When ZnSnF₆ (R3̄, No. 148) is calculated with r²SCAN, the heat capacity C_v at 50 K is 35.2 J/(mol K), the heat capacity C_v at 100 K is 85.6 J/(mol K), the heat capacity C_v at 200 K is 141.6 J/(mol K), the heat capacity C_v at 298 K is 167.2 J/(mol K), the heat capacity C_v at 600 K is 189.6 J/(mol K) and the heat capacity C_v at 1000 K is 196.0 J/(mol K). We ran r²SCAN+U on Zn₂Fe₃CrO₈ (R3̄m, No. 166) and found that its heat capacity C_v at 50 K is 27 J/(mol K), its heat capacity C_v at 100 K is 92 J/(mol K), its heat capacity C_v at 200 K is 206 J/(mol K), its heat capacity C_v at 298 K is 266 J/(mol K), its heat capacity C_v at 600 K is 325 J/(mol K) and its heat capacity C_v at 1000 K is 340 J/(mol K). When BaGa₂Sb₂O₇ (R32, No. 155) is calculated with r²SCAN, the heat capacity C_v at 50 K is 72 J/(mol K), the heat capacity C_v at 100 K is 130 J/(mol K), the heat capacity C_v at 200 K is 197 J/(mol K), the heat capacity C_v at 298 K is 235 J/(mol K), the heat capacity C_v at 600 K is 278 J/(mol K) and the heat capacity C_v at 1000 K is 292 J/(mol K). When Au₂SbS₂ (C2/m, No. 12) is calculated with r²SCAN+rVV10, the heat capacity C_v at 50 K is 56.5 J/(mol K), the heat capacity C_v at 100 K is 80.5 J/(mol K), the heat capacity C_v at 200 K is 106.5 J/(mol K), the heat capacity C_v at 298 K is 115.5 J/(mol K), the heat capacity C_v at 600 K is 122.0 J/(mol K) and the heat capacity C_v at 1000 K is 124.0 J/(mol K).